{"formula": "tetragonal WMoSi4 (1 1 0)", "sg": "No. 123", "xc": "PET-MAD", "MLIP molecular adsorption energy of H2O (MLIP-relaxed structures) [eV]": -1.03}